First-principles data

r2SCAN meta-GGA predicts that Na2AcAlH8 (P2/m) has a me* (DOS) of 0.73 m0, a Nc at room temperature of 1.6e+19 cm⁻³, an energy difference between the first and second conduction bands of 1.58 eV, a hole effective mass of 0.81 m0, a hole DOS effective mass of 1.5 m0 and a Nv at room temperature of 4.8e+19 cm⁻³. r2SCAN meta-GGA predicts that Zn2TiF8 (C2/m) has a me* (DOS) of 6.5 m0, a Nc at room temperature of 4.2e+20 cm⁻³, an energy difference between the first and second conduction bands of 0.12 eV, a hole effective mass of 3.5 m0, a hole DOS effective mass of 13 m0 and a Nv at room temperature of 1.1e+21 cm⁻³. r2SCAN meta-GGA predicts that Fr3AlF6 (Fm-3m) has a me* (DOS) of 0.37 m0, a Nc at room temperature of 5.7e+18 cm⁻³, an energy difference between the first and second conduction bands of 1.46 eV and an energy spacing of the two uppermost valence bands of 0.00 eV. r2SCAN+rVV10 predicts that Rb3Mg2SnBr9 (P-3m1) has a me* (DOS) of 0.34 m0, a Nc at room temperature of 5e+18 cm⁻³, an energy difference between the first and second conduction bands of 0.78 eV, a hole effective mass of 1.6 m0, a hole DOS effective mass of 3.6 m0 and a Nv at room temperature of 1.7e+20 cm⁻³. r2SCAN meta-GGA gives AgInNpS4 (Imma) a me* (DOS) of 13 m0, a Nc at room temperature of 1.2e+21 cm⁻³, an energy offset of the next same-spin conduction band of 0.07 eV, a hole effective mass of 1.5 m0, a hole DOS effective mass of 1.8 m0 and a Nv at room temperature of 6.2e+19 cm⁻³. r2SCAN meta-GGA gives NaAlOS (Pmc21) a me* (DOS) of 0.36 m0, a Nc at room temperature of 5.3e+18 cm⁻³, an energy difference between the first and second conduction bands of 1.32 eV, a hole effective mass of 1.9 m0, a hole DOS effective mass of 3.5 m0 and a Nv at room temperature of 1.6e+20 cm⁻³. r2SCAN meta-GGA gives Pb2HgO2(SO4) (C2) a me* (DOS) of 0.99 m0, a Nc at room temperature of 2.5e+19 cm⁻³, an energy difference between the first and second conduction bands of 1.23 eV, a hole effective mass of 1.6 m0, a hole DOS effective mass of 3.5 m0 and a Nv at room temperature of 1.6e+20 cm⁻³. r2SCAN meta-GGA gives RbCOF3 (P2_1/c) a me* (DOS) of 0.57 m0, a Nc at room temperature of 1.1e+19 cm⁻³, an energy difference between the first and second conduction bands of 1.69 eV, a hole DOS effective mass of 47 m0, a Nv at room temperature of 8.1e+21 cm⁻³ and an energy spacing of the two uppermost valence bands of 0.00 eV. r2SCAN meta-GGA gives Cs2TiO2S (Cmcm) a me* (DOS) of 1.2 m0, a Nc at room temperature of 3.4e+19 cm⁻³, an energy difference between the first and second conduction bands of 0.09 eV, a hole effective mass of 1.5 m0, a hole DOS effective mass of 1.6 m0 and a Nv at room temperature of 5.1e+19 cm⁻³. r2SCAN+rVV10 predicts that Ca4SiBr4 (C2/m) has a me* (DOS) of 0.82 m0, a Nc at room temperature of 1.9e+19 cm⁻³, an energy difference between the first and second conduction bands of 0.71 eV, a hole effective mass of 0.78 m0, a hole DOS effective mass of 2.0 m0 and a Nv at room temperature of 7.3e+19 cm⁻³. r2SCAN meta-GGA gives Ba2AgCuSe2F2 (P-4m2) a me* (DOS) of 0.34 m0, a Nc at room temperature of 5e+18 cm⁻³, an energy difference between the first and second conduction bands of 0.60 eV, a hole effective mass of 1.1 m0, a hole DOS effective mass of 3.5 m0 and a Nv at room temperature of 1.6e+20 cm⁻³. r2SCAN+U+rVV10 gives TlNiSbCl6 (P312) a me* (DOS) of 13 m0, a Nc at room temperature of 1.2e+21 cm⁻³, an energy offset of the next same-spin conduction band of 0.02 eV, a hole effective mass of 2.4 m0, a hole DOS effective mass of 2.2 m0 and a Nv at room temperature of 7.9e+19 cm⁻³. r2SCAN+rVV10 predicts that PbTcBr6 (C2/m) has a me* (DOS) of 8.5 m0, a Nc at room temperature of 6.2e+20 cm⁻³, an energy offset of the next same-spin conduction band of 0.00 eV, a hole effective mass of 1.8 m0, a hole DOS effective mass of 5.5 m0 and a Nv at room temperature of 3.2e+20 cm⁻³. r2SCAN meta-GGA gives Hg3SnS2F6 (P-3m1) a me* (DOS) of 0.69 m0, a Nc at room temperature of 1.4e+19 cm⁻³, an energy difference between the first and second conduction bands of 1.75 eV, a hole effective mass of 4.6 m0, a hole DOS effective mass of 9.1 m0 and a Nv at room temperature of 6.9e+20 cm⁻³.